Simulation summary

Crystal & Space group & System & Functional & Remark & Result \\
\hline
MgCdSe$_2$ on In$_4$PAs$_3$ (ε = +1%) with cation-first stacking & - & - & HSE06 with PBE spin-orbit shift and PBE potential alignment & positive if it keeps its carrier in the second material & valence-band discontinuity ΔE$_V$ 1.51 eV \\
LiIr & P63/mmc & - & r²SCAN & - & total magnetic moment per atom 0.00 μB/atom \\
Y3Sc4GaN8 & Pm & - & GGA-PBE & - & hole effective mass (harmonic mean over directions) 0.423 m₀ \\
skippenite (Bi$_2$Se$_2$Te) & R$\bar{3}$m & 2D sheet, 2 layers & DFT-LDA & - & cleavage energy E$_{cl}$ 0.29 J m⁻² \\
1T-TiSe2 & P-3m1 & sheet, 5 layers & PBE+D3(BJ) & - & cleavage energy E$_{cl}$ 0.62 J m⁻² \\
Tl4Sn3Se5 & P1 & - & r2SCAN+rVV10 & - & density ρ 7.10 g cm⁻³; energy above the convex hull of competing phases 26 meV atom⁻¹; cohesive energy of the solid 3.20 eV per atom \\
CsCuF$_3$ & Pbcn & compare: structure & RPBE against the same structure & - & RPBE energy above the lower-energy polymorph in the attempt's report -2 meV atom⁻¹ \\
Ni2MnF6 & P42/mnm & double counting: following, kelvin: 600 & PBEsol+DMFT at 600 K, paramagnetic & - & E$_g$ (DMFT, paramagnetic) 6.6 eV; largest long-lived local moment along one axis in paramagnetic DMFT 4.9 μB; largest instantaneous local magnetic moment along one axis from DMFT 4.92 μB \\